At the DFT-r2SCAN level, GdMoO5 in P21/c shows a unit cell volume (Z = 4) of 416.1 Å³.
According to PET-MAD-S 1.6 (machine-learned potential), NaScBi2Sb2 in Amm2 has a volume of the conventional unit cell of 336.5 Å³ and a number of formula units Z of 2.
According to DFT-PBEsol, Sc3C2 in P-3m1 has a unit-cell volume (5 atoms) of 80.37 Å³ and a volume per atom of 16.07 Å³.
According to DFT-PBE, HfZr2TiO8 in Pmm2 has a conventional cell volume (12 atoms) of 133.5 Å³ and a volume per atom of 11.13 Å³.
According to DFT-r2SCAN, K2PbPCl in Cmmm (remark: doubtful: the k-mesh, or the interpolation on it, may be too coarse) has a conventional cell volume of 334.6 Å³ and a number of atoms in the cell of 10.
According to DFT-r2SCAN, W5Ru in Cmmm has a unit cell volume (Z = 2) of 187.3 Å³.
According to DFT-r2SCAN, PtAlNbO6 in P21 has a volume of the conventional unit cell of 189.4 Å³ and a number of formula units Z of 2.
According to DFT-r2SCAN, PdTlPb6 in Cm has a unit cell volume (Z = 4) of 930.2 Å³.